First-principles data

1. Sc(OH)Br₂·5H₂O [P1̄, No. 2]: r2SCAN+rVV10 shifted to the HSE06 gap lowest photon energy with direct absorption coefficient α_dir ≥ 1 μm⁻¹ 5.64 eV, computed absorption onset relative to the band gap 0.09 eV, lowest photon energy with direct absorption coefficient α_dir ≥ 10 μm⁻¹ 6.53 eV, optical absorption coefficient for vertical transitions at a wavelength of 589 nm 0.00 per μm, theoretical maximum power conversion efficiency of a 0.5 μm thick solar cell from direct absorption 0.0 %
2. Zr₃NiRhAuAl₃ [P6̄, No. 174]: r2SCAN Al quadrupolar coupling constant CQ (absolute value) 2.93 MHz, highest-frequency Al NQR line 0.843 MHz
3. åkermanite (Ca₂MgSi₂O₇), free carriers (electrons): r2SCAN with spin–orbit coupling Seebeck coefficient S at T = 900 K and doping concentration 1e+18 cm⁻³ -548 uV/K, Seebeck coefficient S at T = 900 K and doping concentration 1e+19 cm⁻³ -351 uV/K, Seebeck coefficient S at T = 900 K and doping concentration 1e+20 cm⁻³ -168 uV/K
4. Rb₅AgO₂S [P4/mmm, No. 123]: r2SCAN+rVV10 shifted to the HSE06 gap n(0) 1.77, ε∞ 3.12, index of refraction at 589 nm 1.84, birefringence in the long-wavelength limit 0.067, Δn(589 nm) 0.088, lowest photon energy with direct absorption coefficient α_dir ≥ 1 μm⁻¹ 3.15 eV
5. Sc₂Os₅B₄ [Pbam, No. 55]: r2SCAN real part of the dielectric function at 633 nm 25, ε2 at 633 nm 16
6. Sr₃Tl₂Pb [Cmmm, No. 65]: r2SCAN number of 6p electrons per lead atom in filled states 3.6, occupied Pb 6p band center relative to the Fermi level -1.46 eV
7. Sc₄C₂BiS [P6̄m2, No. 187]: r2SCAN main component Vzz of the EFG tensor at C 0.43 ×10²¹ V/m², (Vxx − Vyy)/Vzz at the C site 0.00, main component Vzz of the EFG tensor at Bi -79.9 ×10²¹ V/m², (Vxx − Vyy)/Vzz at the Bi site 0.00, Bi quadrupolar coupling constant CQ (absolute value) 816 MHz, highest-frequency Bi NQR line 136 MHz
8. Ag₂GaS₃ [Cc, No. 9]: HSE06 (remark: doubtful: it includes the strain energy of another functional's geometry) enthalpy of formation -0.33 eV/atom
9. Nb₆PtCu [Pm3̄, No. 200]: r2SCAN enthalpy of formation -0.21 eV/atom
10. In₃GaN₂As₂ [P3m1, No. 156]: vdW-DF atomic volume 22.5 A^3/atom
11. CaCdSeS [P3m1], (10-10) surface: r2SCAN specific surface energy 0.47 J/m^2
12. CaHf₃C₂N₂ [R3̄m, No. 166]: r2SCAN atomic volume 12.8 A^3/atom
13. HgZn₂Te₃ [Cc, No. 9], N replacing Te, site 4a at 0.13 0.26 0.87: HSE06 E(0/1-) - E_VBM 0.03 eV, E_CBM - E(0/1-) 1.41 eV
14. NaLuP2Se6 [P-31c]: r2SCAN+rVV10 effective mass of electrons 1.40 m_e
15. Ag₂BiF₆ [Pmn2₁, No. 31]: r2SCAN size of the spin moment per silver atom with spin-orbit interaction included 0.32 Bohr magnetons
16. Y₂GeSe [I4₁/amd, No. 141]: r2SCAN+rVV10 K0 76 GPa
17. TiTa2Mn3 [P4/mmm]: r2SCAN single-crystal elastic constant C11 429 GPa, single-crystal elastic constant C12 123 GPa, single-crystal elastic constant C13 114 GPa, single-crystal elastic constant C33 426 GPa, single-crystal elastic constant C44 70.0 GPa, single-crystal elastic constant C66 74.7 GPa
18. TlMnGe₂Br₈ [P1̄, No. 2]: r2SCAN+U+rVV10 electron m* at 3° relative to the a axis 2.5 m_e, effective mass of electrons at an angle of 15° to [011] 10 m_e, effective mass of electrons at an angle of 15° to [011̄] 21 m_e
19. Ta₃Mn₄Ga [P4/mmm, No. 123]: r2SCAN partial DOS of Ta 5d states at EF per eV and Ta atom 0.27, partial DOS of Mn 3d states at EF per eV and Mn atom 0.29, partial DOS of Ga 4s states at EF per eV and Ga atom 0.045, partial DOS of Ga 4p states at EF per eV and Ga atom 0.18
20. MgZnFe₄O₈ [R3m, No. 160]: r2SCAN+U atomic volume 10.6 A^3/atom
21. TaNi₂P [Pnma, No. 62]: r2SCAN unscreened free-electron (Drude) plasma energy 1.65 eV, smallest principal Drude plasma energy ħω_p 1.56 eV, lowest plasmon frequency 21.82 eV, solar-weighted absorptance of an optically thick sample 44 %, light transmittance τv of a 10 nm layer 19 %, hyperbolic bandwidth 0.00 eV
22. Ca3AuGa3 [C2/m]: r2SCAN mean Bader charge on calcium atoms 1.37 e, mean Bader charge on gold atoms -1.41 e, mean Bader charge on gallium atoms -0.89 e
23. LiAg₂PS₄ [I4̄2m, No. 121], Li self-interstitial, in the growth that favours it most: r2SCAN with HSE06 band edges (remark: further charges may be stable) formation energy at the VBM for charge state +1 0.21 eV
24. ZrPd₈Al₂ [C2/m, No. 12]: r2SCAN main component Vzz of the EFG tensor at Zr -1.05 ×10²¹ V/m², (Vxx − Vyy)/Vzz at the Zr site 0.56, Zr quadrupolar coupling constant CQ (absolute value) 4.46 MHz, highest-frequency Zr NQR line 1.27 MHz, main component Vzz of the EFG tensor at Al -1.13 ×10²¹ V/m², (Vxx − Vyy)/Vzz at the Al site 0.95
25. Fe3Ni2 [C2/m], (112) surface: PBEsol specific surface energy 2.45 J/m^2
26. Zn₂SbAs [Pca2₁, No. 29], temperature: 600, bands: hse06, carriers: holes, doping: 19: perturbation theory (r2SCAN) optical dielectric constant (AMSET input) 19.9
27. trigonal Zr₅Te₆ (112̄0)/orthorhombic Ba₂ZnAs₂ (010) interface: r2SCAN+rVV10 (remark: this method failed a lab check: work of separation) work of separation 0.83 J/m^2
28. MnVO₃-I: r2SCAN+U single-axis rms displacement u_rms (Mn, 0 K) 0.043 Å, single-axis rms displacement u_rms (V, 0 K) 0.038 Å, single-axis rms displacement u_rms (O, 0 K) 0.055 Å
29. Pt3Pd3Ag3In2Ga [Cmm2]: PET-OMat-S (machine-learned potential) wavenumber of the lowest-lying optical phonon at the Brillouin zone centre (negative if imaginary) 67.41 1/cm
30. CsSrP [P4/nmm, No. 129]: an optimally tuned hybrid (PBE-based, with a spin-orbit correction) min. direct gap minus Eg (optimally tuned hybrid DFT) 0.17 eV
31. LiNbIrIn [F4̄3m, No. 216]: r2SCAN effective mass of electrons 0.39 m_e
32. BaZn(BO3)F [P-6], Ba 3d core level, reference: barium, in space group 229: r2SCAN EB referred to the valence-band maximum (VBM) 778.69 eV, core-level shift -1.81 eV, core-level shift excluding final-state screening -4.21 eV, final-state screening contribution to the chemical shift 2.40 eV